Computed values

When La2Ge2Te (No. 166) is calculated with r2SCAN+rVV10, the unit cell volume (hexagonal axes, 15 atoms) is 418.2 Å³. When Mg3La (Fm-3m) is calculated with PBEsol, the unit cell volume (16 atoms) is 409.4 Å³.